## tetragonal tungsten molybdenum oxide WMo2O6 (100) surface (#136), 4.9 Å thick
r2SCAN results
mean nearest-neighbor separation: 1.866 Å
geometric slab thickness excluding atomic radii: 4.864 Å
shortest nearest-neighbor distance: 1.801 Å